Simulation summary

## tetragonal AuCu$_{2}$Li (I-4m2, No. 119), +0.8% isotropic strain within the (110) plane
PET-OMAD-S (machine-learned potential) results
V/N: 13.0 Å^3/atom

## hexagonal MgZn$_{3}$Al$_{3}$ (P6$_{3}$/m, No. 176)
r²SCAN results
V/N: 16.1 Å^3/atom

## chalcopyrite CuAlSe2 (I-42d), Cu migration by the vacancy mechanism, charge: 1, path: the easiest
r²SCAN on a learned potential's paths results
migration barrier E$_{m}$: 0.84 eV

## B2 HfRh
r²SCAN results
elastic tensor component C$_{11}$: 193 GPa
elastic tensor component C$_{12}$: 188 GPa
elastic tensor component C$_{44}$: 56.1 GPa

## orthorhombic AlVMoO$_{7}$ (Pnma, No. 62)
r²SCAN results
elastic tensor component C$_{44}$: 39.4 GPa
elastic tensor component C$_{55}$: 55.0 GPa
elastic tensor component C$_{66}$: 30.3 GPa

## orthorhombic Fr$_{2}$CoF$_{5}$ (Pmmm, No. 47)
r²SCAN+U results
avg. Bader charge (Fr): 0.95 e
avg. Bader charge (Co): 1.97 e
avg. Bader charge (F): -0.77 e

## tetragonal ordered Si$_{0.3}$Ge$_{0.7}$ (I-4m2, No. 119)
GFN1-xTB (tight binding) results
V/N: 23.5 Å^3/atom

## tetragonal MgBeSn$_{2}$P$_{4}$ (I-4, No. 82), Sn vacancy, defect at 2d (0, 0.5, 0.75), synthesis conditions under which it forms most readily
r²SCAN with HSE06 band edges results
remark: further charges may be stable
ΔH$_{f}$ (E$_{F}$ = E$_{VBM}$ + E$_{g}$/2): 1.91 eV

## orthorhombic ScHfTi (Cmcm, No. 63)
r²SCAN results
per-atom electron population of the occupied Sc(3d) states: 1.9
Sc 3d-band center vs. E$_{F}$ (occupied states): -0.98 eV
per-atom electron population of the occupied Hf(5d) states: 3.2
Hf 5d-band center vs. E$_{F}$ (occupied states): -1.38 eV
per-atom electron population of the occupied Ti(3d) states: 2.8
Ti 3d-band center vs. E$_{F}$ (occupied states): -1.20 eV

## cubic plutonium hexaboride (PuB$_{6}$) (Pm-3m, No. 221)
r²SCAN results
calculated band-gap energy (incl. SOC): 0.00 eV

## TeO3 (Pnma), holes
HSE06+SOC results
thermopower at 300 K for a doping level of 1e+18 cm⁻³: 725 uV/K
thermopower at 300 K for a doping level of 1e+19 cm⁻³: 527 uV/K
thermopower at 300 K for a doping level of 1e+20 cm⁻³: 331 uV/K
thermopower at 300 K for a doping level of 1e+21 cm⁻³: 150 uV/K

## nickel fluorosilicate (NiSiF6) (No. 148)
r²SCAN+U results
total magnetic moment per atom: 0.25 μB per atom